Simulation summary

tetragonal Ti2Sc2Sb2N (#139) by r²SCAN -> volume 18.3 Å^3/atom
Mn2CoRhZn4 (P4/mmm), 2 + 2 superlattice by GGA-PBEsol -> volume 12.8 Å^3/atom